Calculated properties

compound, symmetry, method, calculated energy band gap [eV]
Zn₄PbTe₂Se₃, Cm, hybrid DFT (HSE06), 2.04
Al₃N₂P, Imm2, DFT-PBEsol, 0.00